Simulation summary

Task: estimate the DFT (r2SCAN) result for KAuC2 (space group P4/mmm, No. 123).
Answer: mean clamped-ion dielectric constant 3.953, zero-frequency electronic refractive index (directional average) 1.988 and signed birefringence (nε − nω) 0.858

Q: What does GAM give for SrGa2H6 (space group R3m)?
A: The mean clamped-ion dielectric constant is 3.953, the zero-frequency electronic refractive index (directional average) is 1.988 and the signed birefringence (nε − nω) is -0.106.

Q: What does DFT-PBEsol give for Cs2Ba2AsSb (space group P4mm, No. 99) (remark: doubtful)?
A: The mean clamped-ion dielectric constant is 7.019 and the zero-frequency electronic refractive index (directional average) is 2.649.

Task: estimate the DFT-PBEsol result for CsTlCu2Cl4 (space group I222, No. 23).
Answer: mean clamped-ion dielectric constant 3.536 and zero-frequency electronic refractive index (directional average) 1.880